Calculations on tetragonal BiHg3Ca4 (I4/mmm) with r²SCAN yield a unit cell volume of 442.7 Å³ and a number of formula units Z of 2.

Calculations on α-nickel sulphide (P63/mmc) with SCAN yield a cell volume (Z = 2) of 52.15 Å³.

Calculations on rhombohedral potassium hexafluoroniobate(V) (KNbF6) (R-3) with GGA-PBE yield a cell volume V (hexagonal axes) of 586.6 Å³ and a number of atoms in the cell of 24.

Calculations on orthorhombic GaInAsSb (Pmm2) with HISS yield a volume of the unit cell of 224.6 Å³ and a number of atoms in the cell of 8.

Calculations on triclinic Ta4TlLi4Cs7O16 (P1) with r2SCANh yield a unit cell volume of 645.1 Å³ and a number of formula units Z of 1.

With CHGNet 0.3.0 (machine-learned potential), we obtain for CrB-type yttrium monosilicide (Cmcm) a cell volume of 173.8 Å³ and a number of atoms in the cell of 8.

Calculations on rhombohedral Bi2Au3Na3 (R-3m) with r2SCAN+rVV10 yield a cell volume (hexagonal axes) of 601.9 Å³ and a number of formula units Z of 3.

With HSE12s, we obtain for tetragonal PtLaGe3 (I4mm) a cell volume V of 201.2 Å³ and a number of atoms in the cell of 10.